Q: What does DFT (LDA) give for aluminum (Al) (Fm-3m) (+1.6% biaxial strain in the (111) plane, other dimensions held)?
A: The basal-plane resistivity scaling figure of merit (ρ_0λ) is 4.856 10⁻¹⁶ Ω m², the ρλ figure of merit for c-axis transport is 5.037 10⁻¹⁶ Ω m², the energy relative to the unstrained structure is 5.159 meV per atom and the average in-plane normal stress (+ tensile, − compressive) is 3.067 GPa.

Task: estimate the DFT-PBEsol result for BaCaTi2O6 (Fm-3m).
Answer: electron effective mass 0.55 m_e

Task: estimate the DFT-PBEsol result for B2PN (Cm).
Answer: avg. distance from N to its 4 NNs 1.675 angstrom and avg. distance from P to its 4 NNs 1.890 angstrom

Task: estimate the DFT-r2SCAN result for YPdCu4 (P-6m2).
Answer: V/N 15.2 Å³/atom

Q: What does rev-vdW-DF2 give for Mg2STe (P-4m2)?
A: The harmonic average of the effective mass of holes over crystal directions is 0.594 m_e.

Q: What does r2SCAN, of the electrons alone, at long wavelengths give for Ac3ScO6 (P21/c)?
A: The refraction index is 2.073 and the birefringence Δn is 0.046.

Task: estimate the revPBE result for Si4CGe3 (Amm2) (-0.5% uniaxial strain along [010]).
Answer: calculated bandgap 0.00 eV

Q: What does DFT-PBEsol give for Ag2H (P-3m1)?
A: The calculated bandgap is 0.00 eV.

Q: What does DFT-HSE06 give for VO(PO4) (P4/n)?
A: The calculated lowest direct bandgap is 3.72 eV.

Q: What does DFT-PBEsol give for TiAgAl2 (P-6m2)?
A: The resistivity ρ at 300 K is 23.3 uOhm cm.

Q: What does DFT-r2SCAN give for TlCu7Se4 (Cm)?
A: The calculated density is 7.51 g cm⁻³, the energy relative to competing phases is 32 meV per atom and the crystal binding energy relative to isolated atoms is 3.47 eV/atom.
In experiments on TlCu7Se4 (crookesite, I-4), the density is 6.9 g/cm³.

Task: estimate the DFT-r2SCAN result for CaCu5 (P6/mmm).
Answer: ΔE_f -0.12 eV/atom

Q: What does r2SCAN+rVV10 give for Tl3CdSbO4 (P-1)?
A: The calculated density is 8.25 g cm⁻³, the energy relative to competing phases is 179 meV per atom and the crystal binding energy relative to isolated atoms is 3.44 eV/atom.

Q: What does DFT-PBEsol give for ordered BaSe0.25S0.75 (Pm-3m)?
A: The ΔE_f is -2.11 eV/atom.

Task: estimate the DFT-PBEsol result for MoRuSi (F-43m).
Answer: electronic density of states near the Fermi level (within about 0.2 eV) 0.176 states/eV per atom, average band velocity magnitude at E_F 3.639 10⁵ m/s, G_H 80.58 GPa, Young's modulus E in the Hill approximation 216.4 GPa, single-crystal elastic constant C11 307.1 GPa and single-crystal elastic constant C12 190.4 GPa

Task: estimate the DFT (LDA) result for CuRh (P4/mmm).
Answer: electronic density of states near the Fermi level (within about 0.4 eV) 1.438 states/eV per atom